First-principles data

Crystal; Symmetry; Theory; Result
Cs3KTh2Te6; C2/m; r²SCAN+rVV10; "Th NQCC (absolute value) 820 MHz; maximum thorium nuclear quadrupole resonance (NQR) frequency 221 MHz"
SrMgCu10; Pmmm; r2SCAN; "Mg NQCC (absolute value) 8.32 MHz; maximum magnesium nuclear quadrupole resonance (NQR) frequency 2.49 MHz"
In4GaBi; Immm; r2SCAN; "Bi NQCC (absolute value) 137 MHz; maximum bismuth nuclear quadrupole resonance (NQR) frequency 22.5 MHz"
Cs2B2S7; C2/c; r²SCAN+rVV10; "B NQCC (absolute value) 0.220 MHz; maximum boron nuclear quadrupole resonance (NQR) frequency 0.126 MHz"